Calculated properties

PBEsol run on RbAu2PSe4 [I222] finished: unit cell volume (Z = 2) = 446.9 Å³
LDA run on Zr2TiFe2Cu [I4/mmm] finished: unit cell volume (Z = 4) = 346.1 Å³
MACE-MPA-0 (machine-learned potential) run on Ca4ZnSe5 [R-3m] finished: unit cell volume (hexagonal axes, 30 atoms) = 754.0 Å³
r2SCAN run on SnHgS2 [P3m1] finished: unit cell volume (4 atoms) = 112.3 Å³
r2SCAN run on LaNiPb [P-6m2] finished: unit cell volume = 73.83 Å³, number of atoms in the cell = 3, volume per atom = 24.61 Å³
PBEsol run on Zn3As2 (trizinc diarsenide) [Pn-3m] finished: unit cell volume = 199.5 Å³, number of atoms in the cell = 10
MACE-MPA-0 (machine-learned potential) run on NiSi2 [Fm-3m] finished: unit cell volume = 161.6 Å³, number of formula units Z = 4, volume per atom = 13.47 Å³
PBEsol run on Sc3CuO6 [P-1] finished: unit cell volume (10 atoms) = 107.3 Å³
HSEsol run on NbCu2 [I4/mmm] finished: unit cell volume = 80.89 Å³, number of atoms in the cell = 6
PBEsol run on MgLa2SiSe6 [R-3] finished: unit cell volume (hexagonal axes) = 707.7 Å³, number of formula units Z = 3
r2SCAN run on wolframite-type magnesium molybdate [P2/c] finished: unit cell volume (Z = 2) = 130.6 Å³, volume per atom = 10.88 Å³
PBE run on HfZrSe4 [P-4m2] finished: unit cell volume (6 atoms) = 144.9 Å³, volume per atom = 24.15 Å³
GFN1-xTB (tight binding) run on SnSi5C6 [P31m] finished: unit cell volume (Z = 1) = 138.9 Å³
r2SCAN run on Cs2KF3 [Immm] finished: unit cell volume (12 atoms) = 292.2 Å³
r2SCAN run on In2AlPAs2 [P-3m1] finished: unit cell volume (6 atoms) = 123.9 Å³
mBEEF run on SrMgIn2 [Fm-3m] finished: unit cell volume (Z = 4) = 446.7 Å³
PBE+D3 run on wurtzite aluminium antimonide finished: unit cell volume (4 atoms) = 118.1 Å³
r2SCAN+rVV10 run on NiZrSe5 [P21/m] finished: unit cell volume (70 atoms) = 1547 Å³, volume per atom = 22.10 Å³
vdW-DF3-opt1 run on TaPd [R-3m] finished: unit cell volume (hexagonal axes) = 97.04 Å³, number of atoms in the cell = 6, volume per atom = 16.17 Å³
r2SCAN run on thortveitite-type cadmium diarsenate finished: unit cell volume (Z = 2) = 302.7 Å³
PBEsol+D3 run on Ca4As2HI [R-3m] finished: unit cell volume (hexagonal axes) = 591.5 Å³, number of atoms in the cell = 24
r2SCAN run on Be2GaPN4 [Pmn2_1] finished: unit cell volume = 137.1 Å³, number of atoms in the cell = 16
MACE-MPA-0 (machine-learned potential) run on Ta6FeBi2 [P-62m] finished: unit cell volume = 167.3 Å³, number of formula units Z = 1
SevenNet-l3i5+D3(BJ) (machine-learned potential) run on Sr2ScNbO6 [P4/mmm] finished: unit cell volume (10 atoms) = 135.3 Å³